First-principles data

compound	symmetry	functional	lowest singlet exciton binding energy from the Bethe–Salpeter equation [eV]	singlet–triplet energy gap ΔE_ST [meV]	f_osc (first bright exciton, optimal polarization) [per nm³]	total oscillator strength of the lowest bright exciton [per nm³]	energy of the first non-dark singlet exciton relative to the lowest singlet [meV]	energy offset ΔE of the lowest optically bright exciton from the lowest singlet state [meV]
Tl2PbCr2O8	R-3m	the Bethe-Salpeter equation (on r2SCAN's bands)	0.870	365.9	0.9	0.58	63	63